C<sub>14</sub>H<sub>14</sub>ClN<sub>3</sub>O<sub>2</sub> in P2<sub>1</sub> by r2SCAN+rVV10 -> energy above the convex hull 278 meV per atom, crystal binding energy relative to isolated atoms 4.89 eV per atom, volumetric mass density 1.49 g/cm3
K3AgPu2Se6 in C2/m by r2SCAN+rVV10 -> energy above the convex hull 50 meV per atom, crystal binding energy relative to isolated atoms 3.87 eV per atom, volumetric mass density 5.78 g/cm3, formation energy per atom including spin-orbit coupling -1.414 eV per atom
NaCo2FeF8 in Cmmm, No. 65 by r2SCAN+U -> energy above the convex hull 18 meV per atom, volumetric mass density 3.99 g/cm3
Eu(BH<sub>4</sub>)<sub>2</sub> (europium(II) borohydride) in Pbcn by r2SCAN -> energy above the convex hull 6 meV per atom, crystal binding energy relative to isolated atoms 3.43 eV per atom, volumetric mass density 2.87 g/cm3
KBaCuBr<sub>4</sub> in P2<sub>1</sub>/m by r2SCAN+rVV10 -> energy above the convex hull 29 meV per atom, crystal binding energy relative to isolated atoms 3.62 eV per atom, volumetric mass density 4.28 g/cm3
AgC4O2Br2 in P21/c by r2SCAN+rVV10 -> energy above the convex hull 336 meV per atom, crystal binding energy relative to isolated atoms 4.97 eV per atom, volumetric mass density 3.94 g/cm3
NH2TeF5 in P21 by r2SCAN+rVV10 -> energy above the convex hull 207 meV per atom, crystal binding energy relative to isolated atoms 3.36 eV per atom, volumetric mass density 3.76 g/cm3, formation energy per atom including spin-orbit coupling -1.529 eV per atom
Sc<sub>6</sub>PoO<sub>12</sub> in R-3 by r2SCAN -> energy above the convex hull 14 meV per atom, crystal binding energy relative to isolated atoms 6.39 eV per atom, volumetric mass density 5.00 g/cm3, formation energy per atom including spin-orbit coupling -3.166 eV per atom